First-principles data

Hg3 Th1 in P63/mmc, hexagonal / r2SCAN meta-GGA / magnetic moment per formula unit: 0.00 μB
B2 Mg2 Si1 in P-6m2, hexagonal / r2SCAN meta-GGA / magnetic moment per formula unit: 0.00 μB
silver indium ditelluride chalcopyrite / HSE06+D3 / magnetic moment per formula unit: 0.00 μB
In2Al3BiSb4 in R3m / HSE06+D3 / magnetic moment per formula unit: 0.00 μB
Cu1 Fe1 in P4/mmm, tetragonal / vdW-DF-cx / magnetic moment per formula unit: 2.59 μB
MnPt5 in Cmmm / AM05 / magnetic moment per formula unit: 4.57 μB
Co3Pt2 in C2/m / LDA (VWN) (remark: another spin order may be lower) / magnetic moment per formula unit: 5.83 μB
Ag1 Ba1 Gd1 Se3 in Cmcm, orthorhombic / r2SCAN+rVV10 / magnetic moment per formula unit: 0.00 μB